Simulation summary

Ga7N2As3Sb2 (space group R3m, no. 160) (at 0.5 GPa) was studied in r2SCAN, where its volume change equals -0.675 %.
Zn2La13 (space group P-1, no. 2) was studied in r2SCAN, where its shear modulus equals 14.5 GPa, its E equals 36.3 GPa, its negative ratio of transverse to axial strain equals 0.25, its density equals 6.15 g/cm³, its bulk modulus (K) equals 24.1 GPa and its universal anisotropy equals 0.84.
Within r2SCAN+U, PbInCrF6 (space group P-31c) is found to have an EFG tensor eigenvalue Vzz for Pb of 9.97 ×10²¹ V/m², a lead electric field gradient (EFG) asymmetry parameter of 0.00, an EFG tensor eigenvalue Vzz for In of 3.46 ×10²¹ V/m², an indium electric field gradient (EFG) asymmetry parameter of 0.00, an In quadrupolar coupling magnitude of 64.6 MHz and a highest zero-field quadrupole resonance frequency of the In nuclei of 10.8 MHz.
FrPu2F8 (space group C2/m) was studied in r2SCAN, where its Js equals 0.57 T and its spin polarisation P(EF) equals 100 %.
Lu2OsIn (space group P4/mmm) was studied in r2SCAN+rVV10, where its atomic volume equals 21.2 Å³/atom.
Ca2KCsSb2 (space group P4mm, no. 99) (at 300 K) was studied in r2SCAN+rVV10, where its intragranular κ_lat along the a axis (grain size 100 nm) equals 1.0 W/m·K, its lattice thermal conductivity κL of an individual 100 nm crystallite along the b axis equals 1.0 W/m·K and its single-grain lattice thermal conductivity κl (c axis, 100 nm grain) equals 0.36 W/m·K.
A neutral S vacancy (site 4 of 6) in CdZn5S6 (space group Cm) (48-atom cell, from the pure elements) was studied in LDA (remark: doubtful: it includes the strain energy of another functional's geometry), where its formation energy equals 4.43 eV.
PtSc2As (space group Amm2, no. 38) was studied in r2SCAN, where its real part of the dielectric function at 633 nm equals 14 and its Im(ε) at 633 nm equals 16.
Within r2SCAN, the (100) surface of Hf2RuAu6 (space group C2/m) (12.0 Å film) is found to have an electronic density of states near the Fermi level (within about 0.2 eV) of 0.439 states/eV per atom.
Mn6Co3Sn7 (space group R-3m) was studied in r2SCAN, where its atomic volume equals 18.0 Å³/atom.
Within r2SCAN+rVV10, Ba2MgP2 (space group Cmc21) (at 600 K) is found to have a third- to second-order force ratio F3/F2 in percent at classical thermal displacements of 24, a four-phonon share of heat-carrying phonon scattering in per cent of 11 and a percent of lattice heat conduction due to interband phonon tunneling of 11.
Within r2SCAN, V6C2N (space group P-3m1, no. 164) is found to have a number of electrons in occupied 3d states per V atom of 3.8, a vanadium 3d band centre (filled states only, Fermi level at zero) of -2.33 eV, a number of electrons in occupied 2p states per C atom of 3.3, a carbon 2p band centre (filled states only, Fermi level at zero) of -4.62 eV, a number of electrons in occupied 2p states per N atom of 4.1 and a nitrogen 2p band centre (filled states only, Fermi level at zero) of -6.16 eV.